DFT results

Crystal & Symmetry & Functional & Result \\
\hline
Nb$_{2}$Se$_{5}$ & C2/c & MACE-MPA-0 (machine-learned potential) & volume of the conventional unit cell (28 atoms) 720.5 Å³; volume per atom 25.73 Å³ \\
Br$_{2}$Cl$_{4}$InSc & C2 & LDA & volume of the conventional unit cell (16 atoms) 410.9 Å³ \\
B$_{4}$CoCr$_{2}$FeMo$_{2}$ & P2/m & PBE & unit cell volume (10 atoms) 96.33 Å³; volume per atom 9.633 Å³ \\
GeO$_{8}$SiZr$_{2}$ & P3m1 & MACE-MPA-0 (machine-learned potential) & cell volume V 295.3 Å³; number of formula units Z 1 \\
RbNbOCl4 & C2 & r2SCAN+rVV10 & unit cell volume 343.1 Å³; number of atoms in the cell 14; volume per atom 24.51 Å³ \\
CdSe$_{4}$Zn$_{3}$ & Pmm2 & PET-OMat-S+D3(BJ) (machine-learned potential) & conventional cell volume 192.4 Å³; number of formula units Z 1; volume per atom 24.05 Å³ \\
Hf$_{4}$ScTi & Amm2 & HSE06 & volume of the conventional unit cell 264.2 Å³; number of atoms in the cell 12 \\
LiTlNiF6 & P42nm & r2SCAN+U & cell volume V 221.8 Å³; number of atoms in the cell 18 \\
As$_{3}$Cs$_{4}$PSi$_{2}$ & Cm & r²SCAN & conventional cell volume 709.4 Å³; number of formula units Z 2 \\
SnPb3Se2Te2 & I4/mmm & LDA & volume of the conventional unit cell (16 atoms) 469.8 Å³ \\
orthorhombic Ag$_{3}$Sn & - & PBE & cell volume V (8 atoms) 155.4 Å³ \\
O$_{6}$Pb$_{4}$Ti & Cc & r²SCAN & unit cell volume 836.9 Å³; number of atoms in the cell 44 \\
CdSe$_{3}$Te$_{3}$Zn$_{5}$ & P3m1 & PBE+U & volume of the unit cell 323.9 Å³; number of atoms in the cell 12; volume per atom 26.99 Å³ \\
FRb$_{2}$ScSe$_{2}$ & P-3m1 & r2SCAN+rVV10 & cell volume 304.3 Å³; number of atoms in the cell 12 \\
OSn & P6$_{3}$mc & rVV10 & cell volume 159.5 Å³; number of atoms in the cell 8 \\
B$_{4}$Fe$_{13}$Tb$_{4}$ & Cmmm & PBE & conventional cell volume (Z = 2) 595.6 Å³ \\
Cl$_{6}$HgLiU & P312 & r2SCAN+rVV10 & volume of the conventional unit cell (Z = 1) 293.9 Å³ \\
Ge$_{2}$SnV & Pmm2 & MACE-MPA-0 (machine-learned potential) & cell volume (Z = 1) 93.08 Å³ \\
O$_{5}$VW & I4mm & revPBE & unit cell volume (Z = 2) 239.3 Å³; volume per atom 17.09 Å³ \\
AlCu$_{2}$Sr & R-3m & PBE & unit cell volume (hexagonal axes, Z = 3) 258.8 Å³ \\
ordered InTe$_{0.5}$Se$_{0.5}$ & R3m & LDA & unit cell volume (hexagonal axes, 12 atoms) 365.7 Å³ \\
GdNi4Si & Cmmm & r²SCAN & cell volume 161.1 Å³; number of formula units Z 2 \\
Al$_{2}$AuLiSe$_{4}$ & I-42m & PBEsol & unit-cell volume (Z = 2) 370.1 Å³ \\
PSb$_{3}$Sn$_{2}$Zn$_{2}$ & C2 & r2SCAN+rVV10 & volume of the unit cell 457.9 Å³; number of formula units Z 2 \\
B$_{9}$CuIN$_{9}$ & P-6 & r²SCAN & unit cell volume (20 atoms) 235.8 Å³ \\
PdPt$_{2}$Si$_{2}$ & P4/mbm & r²SCAN & conventional cell volume 143.6 Å³; number of atoms in the cell 10 \\
S$_{4}$Sc$_{3}$ & I4/mmm & r²SCAN & unit cell volume 275.9 Å³; number of formula units Z 2; volume per atom 19.71 Å³ \\
RbAgH2Br4 & I222 & PBEsol & volume of the conventional unit cell 433.5 Å³; number of formula units Z 2; volume per atom 27.09 Å³ \\
Au$_{7}$Ge & Fm-3m & rMS-RPBEl & unit-cell volume 551.8 Å³; number of atoms in the cell 32 \\
Mo$_{2}$Ni & Fm-3m & LDA & unit cell volume (12 atoms) 180.3 Å³ \\
Al$_{2}$Ge$_{2}$Tm & P-3m1 & r²SCAN & unit cell volume (Z = 1) 100.8 Å³ \\
C$_{3}$Sn$_{2}$ & R3m & rVV10 & volume of the conventional unit cell (hexagonal axes) 446.0 Å³; number of formula units Z 6 \\